Simulation summary

With r2SCAN+rVV10, we obtain for Sn3BiAs4 (space group Cmmm) a states at Fermi level with spin-orbit coupling of 0.41 per eV per atom. With DFT-r2SCAN, we obtain for NbNiRhIr (space group Pmmm) a states at Fermi level with spin-orbit coupling of 0.39 per eV per atom and a cohesive energy with spin-orbit coupling of 6.14 eV/atom. With DFT-r2SCAN, we obtain for Ir2Te3 (space group Pbcn) a states at Fermi level with spin-orbit coupling of 0.10 per eV per atom. With r2SCAN+U, we obtain for PbCuOsO5 (space group C2/c) a states at Fermi level with spin-orbit coupling of 0.10 per eV per atom. Calculations on Hf2Pd9Sb (space group P4/mmm) with DFT-r2SCAN yield a states at Fermi level with spin-orbit coupling of 0.28 per eV per atom. Calculations on CrHf3Te8 (space group R-3m) with r2SCAN+rVV10 yield a states at Fermi level with spin-orbit coupling of 0.21 per eV per atom. With DFT-r2SCAN, we obtain for PuMn2 (space group R-3m) a states at Fermi level with spin-orbit coupling of 0.64 per eV per atom. With DFT-r2SCAN, we obtain for IrGe (space group Pnma) a states at Fermi level with spin-orbit coupling of 0.52 per eV per atom. Calculations on CrIrTe4 (space group C2/m) with r2SCAN+rVV10 yield a states at Fermi level with spin-orbit coupling of 0.56 per eV per atom. Calculations on YbTcIrSi2 (space group I-4m2) with DFT-r2SCAN yield a states at Fermi level with spin-orbit coupling of 1.62 per eV per atom. Calculations on Y2Ir12P7 (space group P-3) with DFT-r2SCAN yield a states at Fermi level with spin-orbit coupling of 0.46 per eV per atom and a cohesive energy with spin-orbit coupling of 5.88 eV/atom. With DFT-r2SCAN, we obtain for La2Cu4Al3Sn (space group P-4m2) a states at Fermi level with spin-orbit coupling of 0.55 per eV per atom. Calculations on Ba2Au4Ga3Al (space group P-4m2) with DFT-r2SCAN yield a states at Fermi level with spin-orbit coupling of 0.49 per eV per atom. With DFT-r2SCAN, we obtain for Sc5Ir4Ag (space group P4/mmm) a states at Fermi level with spin-orbit coupling of 0.23 per eV per atom. With DFT-r2SCAN, we obtain for Hf5TaRh4 (space group P4/mmm) a states at Fermi level with spin-orbit coupling of 0.67 per eV per atom and a cohesive energy with spin-orbit coupling of 6.59 eV/atom. With DFT-r2SCAN, we obtain for Sc5Re2C7 (space group Cmmm) a states at Fermi level with spin-orbit coupling of 0.18 per eV per atom.